DFT results

Q: What does HISS give for plutonium monosilicide (Pm-3m, No. 221)?
A: The cell volume (Z = 1) is 42.30 Å³.